Computed values

| crystal | symmetry | system | functional | remark | energy measured from that of the R3 ordering with an unlike-pair fraction of 100% [meV per atom] |
|---|---|---|---|---|---|
| NaBi$_2$TaO$_6$ | No. 146 | ordering with R3 symmetry, 50% of pairs unlike | r²SCAN-L | doubtful: it includes the strain energy of another functional's geometry | 24.60 |